Calculations on La2SiO5 [P21/c] with r2SCAN meta-GGA yield a unit cell volume (32 atoms) of 469.4 Å³.
With DFT (PBEsol), we obtain for NiRaCl6 [R-3m, #166] a unit cell volume (hexagonal axes) of 574.1 Å³, a number of formula units Z of 3 and a volume per atom of 23.92 Å³.
Calculations on Al13Mn2 [P-1, #2] with r2SCAN meta-GGA yield a unit cell volume (15 atoms) of 233.7 Å³.
With r2SCAN meta-GGA, we obtain for ReCoN2 [Pmm2, #25] a unit cell volume (8 atoms) of 85.68 Å³.
With vdW-DF, we obtain for WRe3O12 [Pmm2] a unit cell volume (16 atoms) of 217.1 Å³ and a volume per atom of 13.57 Å³.
Calculations on Rh5Ti [Cmmm, #65] with HISS yield a unit cell volume of 163.0 Å³ and a number of atoms in the cell of 12.
With DFT (PBE), we obtain for ZrHfO3S [Pmm2, #25] (remark: doubtful: it relaxed to a cell whose proportions differ from the given one's by over 8%) a unit cell volume of 103.5 Å³, a number of formula units Z of 1 and a volume per atom of 17.25 Å³.
Calculations on NbTiP [Pnma, #62] with r2SCAN meta-GGA yield a unit cell volume (Z = 4) of 185.9 Å³.